* PdYZn<sub>2</sub> (#63), (0 2 1)-oriented surface, Y-terminated, with Zn beneath: DFT-r2SCAN directionally averaged tensile surface stress 0.6 N/m
* GaO<sub>6</sub>Sc<sub>3</sub> (#148): DFT-r2SCAN pressure derivative of the band gap 19.2 meV/GPa, calculated bandgap volume deformation potential α<sub>V</sub> -3.64 eV, calculated rate of change of the minimum vertical gap with the natural logarithm of volume -3.66 eV, bulk modulus B 190 GPa
* La2Ru2B2C (C2/m): DFT-r2SCAN worst-axis ρ<sub>0λ</sub> 47.4 ×10⁻¹⁶ Ω m²
* Cu<sub>2</sub>Ge<sub>4</sub>NbV (#99): DFT-HSE06 near-Fermi-level density of states (DOS, window half-width ≈ 0.2 eV) 0.139 states/eV per atom
* H<sub>2</sub>TeZr (#160): DFT-r2SCAN electron band mass 0.35 mₑ
* AuTe4V (P2/m): r2SCAN+rVV10 V/N 27.8 Å3/atom
* CuNb<sub>7</sub> (#139): DFT-PBEsol V/N 16.9 Å3/atom
* stannite CuInS<sub>4</sub>Zn<sub>2</sub> (#121), conduction-band electrons: r2SCAN with spin–orbit coupling absolute Seebeck coefficient S(T = 600 K) at doping level N = 1e+18 cm⁻³ -359 uV/K, absolute Seebeck coefficient S(T = 600 K) at doping level N = 1e+19 cm⁻³ -176 uV/K, absolute Seebeck coefficient S(T = 600 K) at doping level N = 1e+20 cm⁻³ -57 uV/K
* Mg2Ag8Zn (Imm2): DFT-r2SCAN ratio of absorption cross-section to particle volume for a small sphere suspended in water at wavelengths of 400 to 700 nm 29 μm²/μm³, ratio of absorption cross-section to particle volume for a small sphere suspended in water at wavelengths of 700 to 1350 nm 1.5 μm²/μm³
* AlBiO<sub>6</sub>Te (#163), p-type transport: r2SCAN with spin–orbit coupling absolute Seebeck coefficient S(T = 300 K) at doping level N = 1e+18 cm⁻³ 498 uV/K, absolute Seebeck coefficient S(T = 300 K) at doping level N = 1e+19 cm⁻³ 303 uV/K, absolute Seebeck coefficient S(T = 300 K) at doping level N = 1e+20 cm⁻³ 129 uV/K, absolute Seebeck coefficient S(T = 300 K) at doping level N = 1e+21 cm⁻³ 59 uV/K
* F<sub>6</sub>FrInMg (#74): DFT-r2SCAN V<sub>zz</sub> at the In nucleus 7.41 ×10²¹ V/m², η of the EFG at In 0.59, In NQCC (absolute value) 138 MHz, highest NQR transition frequency for In 22.4 MHz
* Au<sub>2</sub>ScY (#38): DFT-r2SCAN calculated band-gap energy 0.00 eV
* RbSrNpBr6 (P-31c): r2SCAN+U Sr NQCC (absolute value) 11.1 MHz, highest NQR transition frequency for Sr 1.84 MHz, V<sub>zz</sub> at the Br nucleus -6.50 ×10²¹ V/m², η of the EFG at Br 0.84, Br NQCC (absolute value) 48.5 MHz, highest NQR transition frequency for Br 27.0 MHz
* Br<sub>5</sub>Fr<sub>2</sub>P (#107): DFT-HSE06 calculated band-gap energy 3.14 eV
* beta2-F<sub>6</sub>Na<sub>2</sub>Th: OFR2 (remark: doubtful: it includes the strain energy of another functional's geometry) E<sub>form</sub> -3.55 eV atom⁻¹
* Sc2RhGeSi (C2/m): DFT-r2SCAN ratio of absorption cross-section to particle volume for a small sphere suspended in water at wavelengths of 400 to 700 nm 14 μm²/μm³, ratio of absorption cross-section to particle volume for a small sphere suspended in water at wavelengths of 700 to 1350 nm 5.7 μm²/μm³
* Se<sub>2</sub>SnSr (#11): DFT-HSE06 calculated band-gap energy 0.93 eV
* BaGa<sub>3</sub>Pt<sub>5</sub> (#63): DFT-r2SCAN DOS at the Fermi level (SOC included) 0.33 per eV per atom
* Al<sub>2</sub>S<sub>3</sub>SeZn (#1): r2SCAN shifted to the HSE06 gap refractive index in the long-wavelength limit 2.24, high-frequency dielectric constant 5.00, refractive index at a wavelength of 589 nm 2.32, birefringence in the long-wavelength limit 0.014, refractive-index anisotropy at 589 nm 0.018, Abbe number 21
* VF<sub>3</sub>·3H<sub>2</sub>O (#160): r2SCAN+U+rVV10 energy above the convex hull 0.0 meV per atom, density 2.31 g/cm³
* BaNi2Ge2 (Pnma), (100) surface, ending in 2 Ge over BaNi2: DFT-r2SCAN directionally averaged tensile surface stress 1.0 N/m
* AlNNd<sub>2</sub>O<sub>3</sub> (#107): r2SCAN shifted to the HSE06 gap refractive index for 589 nm light polarised normal to the c axis 2.45, RI at 589 nm (along c) 2.32
* ordered W<sub>0.6</sub>Mo<sub>0.4</sub>S<sub>2</sub> (#8), nanosheet, 1-layer: PET-OMAD-S+D3(BJ) (machine-learned potential) energy of cleavage 0.90 J/m^2
* D019 Fe<sub>3</sub>Ge (#194), Pd at the Ge position (PdGe), site fraction 1/6: LAK (remark: doubtful: it includes the strain energy of another functional's geometry) substitution energy 0.21 eV